{"compound": "monoclinic Cs₂KIn₂I₅", "space_group": "No. 12", "method": "PBEsol", "unit cell volume [Å³]": 923.5, "number of atoms in the cell": 20}
{"compound": "orthorhombic Mg₆AuGa₂", "space_group": "No. 71", "method": "r2SCAN", "unit cell volume (18 atoms) [Å³]": 399.1}